MgP4 (P21/c), under an applied pressure of 7.5 GPa by HSE => computed band gap 0.90 eV